Simulation summary

- Pb3CuO4 (Cmcm): r2SCAN+rVV10 unit-cell volume 646.1 Å³, number of atoms in the cell 32
- Sn3Mg2Se2Te3 (Immm): r2SCAN unit-cell volume 562.1 Å³, number of formula units Z 2
- Ti2Co6B (Fm-3m): r2SCAN (remark: doubtful) cell volume 387.5 Å³, number of formula units Z 4
- Cs2Ge2O3 (R-3m): HSE06 cell volume V (hexagonal axes) 506.4 Å³, number of formula units Z 3
- Cd4SeSTe2 (Pm): MACE-MPA-0 (machine-learned potential) unit-cell volume 518.5 Å³, number of formula units Z 2
- Ag3CuPd2Sn2 (Amm2): r2SCAN cell volume V 272.0 Å³, number of atoms in the cell 16, volume per atom 17.00 Å³
- Ruddlesden-Popper Ba2PbO4 (I4/mmm): r2SCAN unit cell volume (Z = 2) 248.6 Å³
- HfTaNb2C4 (P-6m2): PBE unit cell volume 108.6 Å³, number of atoms in the cell 8, volume per atom 13.58 Å³
- chalcopyrite MgSiP2: PBEsol unit-cell volume (16 atoms) 331.4 Å³, volume per atom 20.71 Å³
- Ti2SnO6 (Pca2_1): r2SCAN+rVV10 unit cell volume 768.2 Å³, number of atoms in the cell 72
- Al3SbAs2 (I-4m2): PBE+D3(BJ) cell volume 297.4 Å³, number of atoms in the cell 12, volume per atom 24.79 Å³
- pyrochlore Mn2Sb2O7: PBE+U volume of the conventional unit cell (Z = 8) 1089 Å³
- AgRuO(PO4) (C2/c): r2SCAN+rVV10 unit cell volume (Z = 4) 365.4 Å³
- NaNiMn12Fe3W6O36 (P1): r2SCAN+U cell volume V 677.3 Å³, number of formula units Z 1
- ScIn2AlN4 (I-4): LDA volume of the unit cell 214.9 Å³, number of formula units Z 2
- Zr2TiWN4 (C2/m): PBEsol cell volume 170.4 Å³, number of atoms in the cell 16
- Pd7In (I4/mmm): PET-MAD-S 1.6 (machine-learned potential) unit-cell volume (Z = 2) 246.6 Å³
- CoAgSiGe (Pmc2_1): PBE conventional cell volume 123.1 Å³, number of atoms in the cell 8
- WTi (P42/mmc): r2SCAN+SOC conventional cell volume 130.3 Å³, number of atoms in the cell 8, volume per atom 16.29 Å³
- BePtSe3 (Pm): r2SCAN+rVV10 unit cell volume 225.2 Å³, number of atoms in the cell 10
- stannite Cu2ZnSnSe4: PET-MAD-S 1.6+D3(BJ) (machine-learned potential) volume of the unit cell 363.9 Å³, number of atoms in the cell 16, volume per atom 22.75 Å³
- Ge2SSe (P4/nmm): SevenNet-l3i5 (machine-learned potential) cell volume 190.0 Å³, number of formula units Z 2
- Cs3Rb(SeO3)2 (P-3m1): r2SCAN+rVV10 unit cell volume 278.8 Å³, number of formula units Z 1
- Rb2KCu3As2 (R-3m): MS1 unit cell volume (hexagonal axes) 652.3 Å³, number of atoms in the cell 24, volume per atom 27.18 Å³